Na3WO3F3 [R3, No. 146] was studied in DFT-r2SCAN, where its energy separation between the two highest valence bands equals 0.09 eV.

Ba4Fe2S4I5 [I4/m, No. 87] (600 K) was studied in r2SCAN+rVV10, where its ω at 50% κ_ph accumulation equals 38 cm⁻¹ and its ω at 90% κ_ph accumulation equals 165 cm⁻¹.

Ba3Tb2P4S16 [Pbcn, No. 60] (r2SCAN-optimized structure) was studied in HISS (remark: 4f levels left out), where its calculated min. direct gap equals 3.85 eV.

Within DFT-r2SCAN, La3Ag2Zn [P4/mmm] is found to have a mean atoms-in-molecules (AIM) basin volume for La of 25.2 Å3, a mean atoms-in-molecules (AIM) basin volume for Ag of 30.5 Å3 and a mean atoms-in-molecules (AIM) basin volume for Zn of 27.0 Å3.

Within r2SCAN+U+rVV10, C8H8Cu3Na2O16 [P-1, No. 2] is found to have an average partial charge on sodium by Bader partitioning of 0.90 e, an average partial charge on copper by Bader partitioning of 1.25 e, an average partial charge on hydrogen by Bader partitioning of 0.09 e, an average partial charge on carbon by Bader partitioning of 1.70 e and an average partial charge on oxygen by Bader partitioning of -1.25 e.

ordered AgIn0.5Al0.5Se2 [I-4, No. 82] was studied in DFT-r2SCAN, where its ρ_calc equals 5.31 g/cm3, its decomposition energy (negative if stable) equals 1 meV per atom and its cohesive energy equals 3.37 eV atom⁻¹.

ScTaO4 [I4_1/a, No. 88] was studied in TASK, where its calculated minimum direct band gap equals 5.172 eV.

Within r2SCAN+rVV10, TiTa2Si6 [P6_222, No. 180] is found to have a ρ_calc of 7.52 g/cm3, a decomposition energy (negative if stable) of -10 meV per atom, a cohesive energy of 6.14 eV atom⁻¹ and a DOS at E_F of 0.20 per eV per atom.

An oxygen vacancy (VO) in LiHo3Ge2O8F2 [C2/c, No. 15] (8f site, fractional coordinates 0.23, 0.41, 0.67) was studied in r2SCAN with HSE06 band edges (remark: further charges may be stable), where its full width at half maximum of the emission band at 300 K for hole capture at charge +1 equals 0.87 eV.

Within PET-OMAD-S+D3(BJ) (machine-learned potential), YPdP [F-43m, No. 216] is found to have a B_0 of 119 GPa.

Within DFT-PBEsol, Ca5Mg [P-62m] is found to have a lattice parameter a of 6.481 Å, a lattice constant c of 6.091 Å, a ρ_calc of 1.684 g/cm3 and an average nearest-neighbor distance of 3.672 Å.

Within r2SCAN with HSE06's shift, melt-quenched amorphous AlSiOxNy (Al:Si = 65:35, O:N = 63:37) (remark: a learned potential made the glass) is found to have a calculated E_Tauc of 5.010 eV and a refractive index at 633 nm of 1.802.

Tin substituting for hafnium (SnHf) in HfSiO4 [I4_1/amd, No. 141] (1/6 substitution) was studied in TM, where its substitution energy E_sub equals 6.29 eV.

amorphous Fe70B25Ni5 was studied in DFT-r2SCAN (remark: a learned potential made the glass), where its volumetric mass density equals 7.319 g/cm3, its average CN equals 12.055, its average bond length equals 2.438 Å and its energy of formation from the elements equals -0.007 eV atom⁻¹.

The (100) surface of Na3SbTe3 [P2_13, No. 198] was studied in r2SCAN+rVV10, where its E_surf equals 0.32 J/m².

C17H14FeO3 [P-1, No. 2] was studied in r2SCAN+rVV10 shifted to the HSE06 gap, where its long-wavelength refractive index equals 1.94, its electronic contribution to the dielectric constant equals 3.77, its refractive index at 589 nm equals 2.06, its static electronic birefringence equals 0.432, its refractive-index anisotropy at 589 nm equals 0.605 and its V_d equals 8.7.